Computed values

Y2TiNbGe2 [P-4m2, no. 115] was studied in DFT (r2SCAN), where its conventional cell volume (Z = 1) equals 126.4 Å³.
Within DFT (LDA), SrCa2Au [P4mm, no. 99] is found to have a conventional cell volume of 127.4 Å³ and a number of atoms in the cell of 4.
Within r2SCAN+rVV10, InCuS [Pma2, no. 28] (remark: doubtful: it relaxed to a cell whose proportions differ from the given one's by over 8%) is found to have a conventional cell volume of 269.3 Å³ and a number of atoms in the cell of 12.
antiperovskite La3AlC was studied in OFR2, where its conventional cell volume equals 137.7 Å³ and its number of formula units Z equals 1.